First-principles data

crystal & space group & case & theory & static dielectric constant κ \\
\hline
tetragonal ZnPbCdMgSe4 & I-4 & +2% strain along [110], no Poisson relaxation & DFT-PBEsol & 11.2 \\